Simulation summary

crystal  space group  case  method  remark  result  experimental value
L12 Ni3Al  -  +1.2% (110) biaxial strain  PBEsol+DMFT  -  electronic heat capacity coefficient γ 21.700 mJ/(mol K²)  unstrained Ni3Al (Cu3Au type, Pm-3m): Sommerfeld coefficient = 26 mJ/(mol K²)
SrPdAgIn  R3m, No. 160  -  r2SCAN meta-GGA  -  energy above hull 53 meV/atom; cohesive energy 3.29 eV/atom; states at Fermi level 0.46 per eV per atom; unenhanced Sommerfeld coefficient 4.32 mJ/(mol K²); density 6.87 g/cm³  -
Ag3CdF7  Cm, No. 8  -  r2SCAN meta-GGA  -  energy above hull 53 meV/atom; cohesive energy 3.01 eV/atom; states at Fermi level 0.13 per eV per atom; unenhanced Sommerfeld coefficient 3.5 mJ/(mol K²); density 5.94 g/cm³  -
Cu9In4 with 6/16 of the In sublattice occupied by Al  -  -  r2SCAN meta-GGA  it fails the test of stability  volume change on forming from the elements -7.67 %; heat of formation -0.1003 eV/atom; energy above competing phases 0.011 eV/atom  -